Simulation summary

1. BaF2(111) (Fm-3m)/InP(111)B (F-43m) heterojunction, fit 2: r2SCAN+rVV10 with HSE06 band edges barrier height for holes going from BaF2 to InP -4.66 eV, barrier height for electrons going from InP to BaF2 2.80 eV